First-principles data

Within PBEsol, beta-Nb2N [P-31m] is found to have a volume of the conventional unit cell (Z = 3) of 118.1 Å³ and a volume per atom of 13.12 Å³.
Within MEAM (force field), Cr1 Mn3 Ni2 [#38] is found to have a volume of the conventional unit cell (12 atoms) of 143.1 Å³ and a volume per atom of 11.92 Å³.
Within LDA, Ba1 Ca1 O8 W2 [#82] is found to have a volume of the unit cell of 338.0 Å³, a number of atoms in the cell of 24 and a volume per atom of 14.08 Å³.
Mo1 Nb3 Se8 [#6] was studied in optB86b-vdW, where its conventional cell volume equals 256.2 Å³ and its number of formula units Z equals 1.
Within PBE, InAlCdO4 [R3m] is found to have a conventional cell volume (hexagonal axes, Z = 3) of 265.8 Å³.
F3 In1 Sn1 [#160] was studied in r²SCAN, where its volume of the conventional unit cell (hexagonal axes) equals 357.9 Å³ and its number of atoms in the cell equals 15.
Ga1 Na2 Po4 Tl1 [#82] was studied in HSE06+D3, where its unit cell volume equals 571.0 Å³, its number of formula units Z equals 2 and its volume per atom equals 35.69 Å³.
Within MACE-MPA-0 (machine-learned potential), EuMg5 [P6/mmm] is found to have a unit cell volume of 162.4 Å³ and a number of atoms in the cell of 6.